Q: What does GGA-PBEsol give for the point defect Pt_{Ni}⁰ in CoPtNi (space group I4mm) (27 atoms/cell)?
A: The mean outward displacement of first-shell atoms from the defect site is 0.038 Å and the largest displacement magnitude among host-lattice atoms is 0.092 Å.

Q: What does GGA-PBE give for the point defect V_{As}⁰ in ordered InAs0.5Sb0.5 (space group P3m1) (36 atoms/cell)?
A: The mean outward displacement of first-shell atoms from the defect site is -0.202 Å and the largest displacement magnitude among host-lattice atoms is 1.100 Å.

Task: estimate the GGA-PBE result for the point defect Ag_{Ga}⁰ in ordered AgIn0.5Ga0.5S2 (space group I-4) (32 atoms/cell).
Answer: mean outward displacement of first-shell atoms from the defect site 0.157 Å and largest displacement magnitude among host-lattice atoms 0.162 Å

Q: What does GGA-PBE give for the point defect V_{O}⁰ (next to 2 Ge and 1 Sn) in ordered Sn0.5Ge0.5O2 (space group Pmn21) (24 atoms/cell)?
A: The mean outward displacement of first-shell atoms from the defect site is -0.129 Å and the largest displacement magnitude among host-lattice atoms is 0.535 Å.

Task: estimate the GGA-PBE result for the point defect V_{Si}⁰ in YTiSi (space group P4/nmm) (24 atoms/cell).
Answer: mean outward displacement of first-shell atoms from the defect site 0.023 Å and largest displacement magnitude among host-lattice atoms 0.040 Å

Task: estimate the GGA-PBE result for the point defect V_{In}⁰ in ordered In0.5Ga0.5P0.5As0.5 (space group C222) (32-atom supercell, -2.4% in-plane biaxial strain, (110)-oriented in the ordered crystal's frame).
Answer: mean outward displacement of first-shell atoms from the defect site -0.363 Å and largest displacement magnitude among host-lattice atoms 0.403 Å

Task: estimate the GGA-PBE result for the point defect Cd_{Te}⁰ (site 3 of 3) in ordered CdSe0.4Te0.6 (space group Cm) (30 atoms/cell).
Answer: mean outward displacement of first-shell atoms from the defect site -0.041 Å and largest displacement magnitude among host-lattice atoms 0.853 Å

Q: What does GGA-PBE give for a neutral Si-on-Ta antisite in TaSi5C6 (space group P3m1) (48-atom cell)?
A: The mean outward displacement of first-shell atoms from the defect site is -0.158 Å and the largest displacement magnitude among host-lattice atoms is 0.215 Å.